PBE run on rhombohedral Tm-Pd-In compound TmPd5In4 [R-3m, rhombohedral] (remark: 4f moments left out) finished: magnetic moment = 0.00 μB per formula unit
r2SCAN run on tetragonal Ta-Ni-In-Ga compound Ta2Ni2InGa [P-4m2, tetragonal] finished: magnetic moment = 0.00 μB per formula unit
r2SCAN run on tetragonal magnesium aluminum oxide [I-4, tetragonal] finished: magnetic moment = 0.00 μB per formula unit
PBE run on trigonal cesium praseodymium gold telluride (Cs3Pr2AuTe4) [P-3m1, trigonal] (remark: 4f moments left out) finished: magnetic moment = 0.00 μB per formula unit
r2SCAN+rVV10 run on rhombohedral YBi2SbTe6 [R-3m, rhombohedral] finished: magnetic moment = 0.00 μB per formula unit
r2SCAN run on Hf6IrGa2 [Cmcm] finished: magnetic moment = 0.00 μB per formula unit
r2SCAN+U run on Ba2Ti5O9 [Pmm2] finished: magnetic moment = 0.00 μB per formula unit
r2SCAN+rVV10 run on tetragonal thallium iron gallium oxide (Tl2FeGaO4) [I-4, tetragonal] finished: magnetic moment = 0.00 μB per formula unit
r2SCAN run on tetragonal iron diselenide [P-421m, tetragonal] finished: magnetic moment = 0.00 μB per formula unit
r2SCAN run on tetragonal MgCd(N3)4 [I-4, tetragonal] finished: magnetic moment = 0.00 μB per formula unit
HSEsol run on tetragonal Cs7LiPt4Br8Cl16 [P-4m2, tetragonal] finished: magnetic moment = 0.00 μB per formula unit
r2SCAN run on orthorhombic platinum uranium sulfide (PtU2S4) [Fdd2, orthorhombic] finished: magnetic moment = 4.00 μB per formula unit
r2SCAN run on ScPt2Cu [P4/mmm] finished: magnetic moment = 0.00 μB per formula unit
r2SCAN+rVV10 run on monoclinic Mg6SeS5 [C2/m, monoclinic] finished: magnetic moment = 0.00 μB per formula unit
HSE06 run on rhombohedral potassium lutetium oxide (KLuO2) [R-3m, rhombohedral] finished: magnetic moment = 0.00 μB per formula unit
PBEsol+SOC run on tetragonal strontium cobalt copper oxide (SrCo2CuO4) [P4/mmm, tetragonal] (remark: another spin order may be lower) finished: magnetic moment = 4.99 μB per formula unit
r2SCAN+rVV10 run on tetragonal Cs-Au-Cd compound CsAu4Cd4 [P4/mmm, tetragonal] finished: magnetic moment = 0.00 μB per formula unit
r2SCAN run on hexagonal Ni-Au compound Ni3Au [P63/mmc, hexagonal] (remark: another spin order may be lower) finished: magnetic moment = 2.03 μB per formula unit
r2SCAN run on monoclinic strontium indium osmium oxide (Sr2InOsO6) [P21/c, monoclinic] finished: magnetic moment = 0.00 μB per formula unit
r2SCAN run on hexagonal radium hafnium selenide (RaHfSe3) [P63/mmc, hexagonal] finished: magnetic moment = 0.00 μB per formula unit
r2SCAN run on tetragonal zirconium aluminum germanide (Zr4AlGe7) [I-4m2, tetragonal] finished: magnetic moment = 0.00 μB per formula unit
PBE run on rhombohedral gold cadmium manganese chloride (Au2CdMnCl6) [R3, rhombohedral] (remark: another spin order may be lower) finished: magnetic moment = 5.0 μB per formula unit
LDA run on Ti2MnF9 [P-3m1] finished: magnetic moment = 6.00 μB per formula unit
r2SCAN run on hexagonal sodium beryllium tantalum oxide (NaBe4TaO7) [P63mc, hexagonal] finished: magnetic moment = 0.00 μB per formula unit
r2SCAN run on trigonal BaCaSiO4 [P3, trigonal] finished: magnetic moment = 0.00 μB per formula unit
r2SCAN run on Ca4BeSi2N6 [Fddd] finished: magnetic moment = 0.00 μB per formula unit
PBE run on rhombohedral cobalt nickel tungsten oxide (CoNi2WO6) [R3, rhombohedral] finished: magnetic moment = 3.0 μB per formula unit
PBE+U run on cubic barium rhodium vanadium oxide (Ba2RhVO6) [Fm-3m, cubic] finished: magnetic moment = 0.00 μB per formula unit
r2SCANh run on monoclinic Li3Zn2SbO6 [C2/m, monoclinic] finished: magnetic moment = 0.00 μB per formula unit
r2SCAN run on ScNiAl2 [Cmcm] finished: magnetic moment = 0.00 μB per formula unit
HSE06 run on orthorhombic calcium indium iodide (CaInI3) [Pnma, orthorhombic] finished: magnetic moment = 0.00 μB per formula unit
PBE run on MnFe4Ni5 [P2/m] (remark: another spin order may be lower) finished: magnetic moment = 14.95 μB per formula unit